Compound  Space group  Functional  Result
Zr8C2N3  C2/m  r2SCAN  mean Bader charge (Zr) 1.30 e; mean Bader charge (C) -2.28 e; mean Bader charge (N) -1.96 e
CuC10N3H9Cl2  C2  r2SCAN+rVV10  mean Bader charge (Cu) 1.03 e; mean Bader charge (C) 0.30 e; mean Bader charge (N) -1.33 e; mean Bader charge (H) 0.15 e; mean Bader charge (Cl) -0.66 e
Pr3NbO7  Cmcm  r2SCAN  mean Bader charge (Pr) 2.23 e; mean Bader charge (Nb) 2.87 e; mean Bader charge (O) -1.36 e
ordered Ba0.25Ca0.75Au  P4/mmm  r2SCAN  mean Bader charge (Ba) 1.17 e; mean Bader charge (Ca) 1.39 e; mean Bader charge (Au) -1.34 e